crystal  space group  theory  result
Hf2BiH2  P-3m1  rev-vdW-DF2  unit-cell volume (Z = 1) 74.20 Å³
orthorhombic LaZn₂GaGe  Imm2  PBEsol+D3(BJ)  unit-cell volume 182.7 Å³; number of formula units Z 2
tetragonal TaNb₄Mn₅  P4/mmm  DFT (PBEsol)  unit-cell volume (10 atoms) 138.6 Å³
NaCl-type BaS  -  r2SCAN meta-GGA  unit-cell volume (8 atoms) 267.5 Å³; volume per atom 33.44 Å³
L12 TiNi3  Pm-3m  r2SCAN meta-GGA  unit-cell volume 45.66 Å³; number of atoms in the cell 4; volume per atom 11.41 Å³
rhombohedral PtPd₂Bi₃  R3̄c  PET-OMAD-S (machine-learned potential)  unit-cell volume (hexagonal axes, 36 atoms) 800.4 Å³
ideal β-cristobalite GeO2  Fd-3m  MACE-MPA-0+D3(BJ) (machine-learned potential)  unit-cell volume (Z = 8) 509.5 Å³; volume per atom 21.23 Å³
tetragonal MgCd₂Zn₂Se₅  I4̄m2  vdW-DF3-opt2  unit-cell volume 518.4 Å³; number of atoms in the cell 20